Computed values

## ordered BeTe0.5Se0.5 (space group R3m), H interstitial
the study of a defect in HSE06 (with r2SCAN's lattice and size correction) results
defect's donor level by HSE06, below the conduction-band bottom: 2.01 eV
defect's acceptor level by HSE06, above the valence-band top: 0.53 eV
defect's deepest level by HSE06, from the nearer band edge: 0.53 eV
formation energy of interstitial H⁺ at the valence-band top, from H2 gas, by HSE06: 1.70 eV

## Ga3AlP4 (space group P-43m), Hf on Al's site
the study of a defect in HSE06 (with r2SCAN's lattice and size correction) results
defect's donor level by HSE06, below the conduction-band bottom: 0.59 eV
defect's acceptor level by HSE06, above the valence-band top: 2.26 eV
defect's deepest level by HSE06, from the nearer band edge: 0.59 eV

## bismuth telluride (space group R-3m), Nb substituting for Bi
the study of a defect in HSE06 (with r2SCAN+rVV10's lattice and size correction) results
defect's donor level by HSE06, below the conduction-band bottom: 0.40 eV
defect's acceptor level by HSE06, above the valence-band top: 0.82 eV
defect's deepest level by HSE06, from the nearer band edge: 0.40 eV